Computed values

Calculations on TaRuIrCu [Pmmm] with DFT (PBEsol) yield a volume of the unit cell (Z = 1) of 55.89 Å³.
With r²SCAN+rVV10, we obtain for C7H7NO3S [P-1] a volume of the unit cell of 365.2 Å³ and a number of formula units Z of 2.
Calculations on FeTl2 [I4_1/amd] with DFT (PBEsol) yield a unit-cell volume of 272.7 Å³ and a number of atoms in the cell of 12.
Calculations on Sc2NiPtSe7 [Imma] with DFT (PBEsol) yield a volume of the unit cell (Z = 4) of 912.5 Å³ and a volume per atom of 20.74 Å³.
With hybrid DFT (HSE06), we obtain for ZrCu4Zn [F-43m] a cell volume of 334.2 Å³ and a number of atoms in the cell of 24.
With r²SCAN+rVV10, we obtain for BiSb3SiTe3 [C2/m] a cell volume of 1071 Å³, a number of atoms in the cell of 32 and a volume per atom of 33.46 Å³.
Calculations on AgYPd2 [P4/mmm] with r²SCAN+rVV10 yield a cell volume (Z = 1) of 72.67 Å³.
Calculations on Gd4Lu2Al9SiO23N [C2] with DFT (r2SCAN) yield a cell volume of 1739 Å³ and a number of formula units Z of 4.
Calculations on SrGaSO2 [P4/mmm] with DFT (PBE) yield a conventional cell volume (5 atoms) of 79.88 Å³ and a volume per atom of 15.98 Å³.
Calculations on TaWCo6 [P-6m2] with DFT (r2SCAN) yield a conventional cell volume of 91.34 Å³ and a number of formula units Z of 1.
With PET-OMAD-S+D3(BJ) (machine-learned potential), we obtain for CaCdF4 [P4/mmm] a volume of the conventional unit cell (6 atoms) of 77.63 Å³.
Calculations on Mo3Mn3B8 [Pmm2] with DFT (r2SCAN) yield a cell volume V (Z = 1) of 124.2 Å³ and a volume per atom of 8.870 Å³.
Calculations on Sr2ZrPbO6 [P4/mmm] with MACE-MPA-0 (machine-learned potential) yield a unit cell volume of 152.3 Å³ and a number of atoms in the cell of 10.
With OFR2, we obtain for LaPtGe2Si [I4mm] a volume of the conventional unit cell (Z = 2) of 192.8 Å³.
Calculations on TaCo4Al5 [P4/mmm] with r²SCAN+rVV10 yield a unit cell volume (10 atoms) of 122.1 Å³.
With r²SCAN+rVV10, we obtain for Y3Pt [Pnma] a volume of the unit cell (Z = 4) of 440.3 Å³ and a volume per atom of 27.52 Å³.